First-principles data

r2SCAN-L run on Ta3TiCo2 [Fmm2] finished: electronic density of states near the Fermi level (within about 0.4 eV) = 1.055 states/eV per atom
r2SCAN meta-GGA run on Ba2IrGaN [P4/mmm], Cs substituting for Ba, 1 in 12 finished: electronic density of states near the Fermi level (within about 0.4 eV) = 0.583 states/eV per atom
r2SCAN meta-GGA run on SrCaZn₂Si₂ [P3̄m1, no. 164], point defect Siᵢ⁰, 24-atom cell finished: electronic density of states near the Fermi level (within about 0.4 eV) = 0.312 states/eV per atom
PBEsol+SOC run on SmCoSi [P4/nmm, no. 129] finished: electronic density of states near the Fermi level (within about 0.4 eV) = 2.660 states/eV per atom, maximum site-projected spin moment = 5.435 μ_B, maximum absolute local orbital moment = 1.698 μ_B